Calculated properties

Crystal  Symmetry  Functional  Remark  Total magnetic moment [μB per formula unit]
SmIr2Si2  I4/mmm  LDA+U  other calculations of this phase find no net moment  5.95
tetragonal Ti$_2$Co$_2$NiCuIn$_2$  P$\bar{4}$m2  GGA-PBEsol  the magnetic order is undecided  0.00